When Ba2TmNbO6 (Fm-3m) is calculated with r²SCAN (remark: 4f levels left out), the hydrostatic pressure coefficient of the energy gap is 15.3 meV/GPa, the theoretical dE_g/d ln V is -2.38 eV, the theoretical direct band gap deformation potential ∂E<sub>g</sub>,dir/∂ln V is -2.38 eV and the bulk modulus is 155 GPa.